Calculated properties

Ba2Sr2Sb2S (I4/mmm) | r2SCAN+rVV10 | volume of the conventional unit cell 541.8 Å³ | number of formula units Z 2
Cd4ZnSe5 (I-4, tetragonal) | HSE06 | unit cell volume (20 atoms) 554.3 Å³